DFT results

crystal  space group  case  method  remark  result
Yb<sub>2</sub>Pd<sub>2</sub>In  P4/mbm, tetragonal  -  DFT-r2SCAN  -  mean atomic volume 21.8 Å3/atom
monoclinic strontium metaniobate  -  Nb<sub>Sr</sub> center  r²SCAN with HSE06 band edges  further charges may be stable  300 K emission peak width (FWHM) for capture of a VBM hole by the +2 charge state 0.64 eV
orthorhombic GeAsSe (001) with an orthorhombic nickel monosilicide (001) overlayer  -  -  r²SCAN+rVV10  -  shortest interatomic distance across the interface 2.38 angstrom; interface dipole potential -0.45 eV
SnGeSe<sub>3</sub>  P2<sub>1</sub>/c, monoclinic  -  r²SCAN+rVV10  -  ΔE<sub>f</sub> -0.36 eV per atom